Computed values

| formula | symmetry | method | ρλ along the worst axis [×10⁻¹⁶ Ω m²] |
|---|---|---|---|
| Sc3AsS | Pnma, No. 62 | r2SCAN | 65.1 |